Simulation summary

| crystal | symmetry | method | remark | result |
|---|---|---|---|---|
| Al2AgCo2 | Cm | r2SCAN | doubtful | conventional cell volume (10 atoms) 135.9 Å³ |
| Pd4NaP2 | R-3m | r²SCAN+rVV10 | - | conventional cell volume (hexagonal axes) 345.2 Å³; number of atoms in the cell 21 |
| InGe2 | C2/m | r2SCAN | - | conventional cell volume (6 atoms) 128.7 Å³ |
| AuMgCa2 | Cmmm | PET-OMAD-S (machine-learned potential) | - | conventional cell volume 209.1 Å³; number of formula units Z 2 |
| Ti2YLaO6 | P4/mmm | SevenNet-0 (machine-learned potential) | - | conventional cell volume 120.8 Å³; number of formula units Z 1 |
| Sc4AsTe2Se | P2/m | r2SCAN | - | conventional cell volume (Z = 1) 183.3 Å³ |
| CdB6O10 | C2 | r2SCAN | - | conventional cell volume 350.2 Å³; number of atoms in the cell 34 |
| Al2Ga3N2Sb3 | Cm | PET-OMat-S (machine-learned potential) | - | conventional cell volume (20 atoms) 410.2 Å³; volume per atom 20.51 Å³ |
| CuAgLa2 | P4/mmm | PET-OMAD-S (machine-learned potential) | - | conventional cell volume (Z = 1) 98.57 Å³; volume per atom 24.64 Å³ |
| WSeS | P-6m2 | r2SCAN | - | conventional cell volume 122.2 Å³; number of atoms in the cell 6 |
| GaNi3Sb | P-6m2 | r2SCAN | - | conventional cell volume 69.30 Å³; number of atoms in the cell 5; volume per atom 13.86 Å³ |
| rock-salt SnP | Fm-3m | PBEsol | - | conventional cell volume (Z = 4) 167.5 Å³ |
| CuCd2Ti6 | Fmmm | PET-MAD-S 1.6 (machine-learned potential) | - | conventional cell volume 616.4 Å³; number of formula units Z 4 |
| Sn4AuIn4Ag | C2 | PBEsol | - | conventional cell volume 490.6 Å³; number of formula units Z 2 |
| alpha-Bi2O3 | P21/c | RPBE | - | conventional cell volume 377.0 Å³; number of atoms in the cell 20 |
| antifluorite Na2S | Fm-3m | PBEsol | - | conventional cell volume (12 atoms) 275.5 Å³ |